WGaScO$_6$ (P-31c) by PBEsol => unit-cell volume 193.8 Å³, number of formula units Z 2